First-principles data

crystal & space group & functional & result \\
\hline
NiMo₂VP₄ & No. 164 & DFT (r2SCAN) & vanadium 3d occupation number per atom 4.1; occupied V 3d band center relative to the Fermi level -2.22 eV; molybdenum 4d occupation number per atom 5.4; occupied Mo 4d band center relative to the Fermi level -3.41 eV; nickel 3d occupation number per atom 8.8; occupied Ni 3d band center relative to the Fermi level -3.04 eV \\
LaCrO4 & I41/amd & hybrid DFT (HSE06) & calculated E_g^dir 2.24 eV \\